When Ba2SmInSe5 (Cmc21, no. 36) is calculated with r²SCAN0, the unit-cell volume (36 atoms) is 1104 Å³.
We ran DFT-LDA on YLuBi2 (P4/mmm) and found that its unit-cell volume (Z = 1) is 114.7 Å³ and its volume per atom is 28.68 Å³.
We ran GGA-PBE on Sc5Al3N8 (P3m1, no. 156) and found that its unit-cell volume is 208.6 Å³ and its number of formula units Z is 1.
When Tl2PbI4 (C2/m, no. 12) is calculated with r²SCAN, the unit-cell volume is 609.5 Å³, the number of atoms in the cell is 14 and the volume per atom is 43.53 Å³.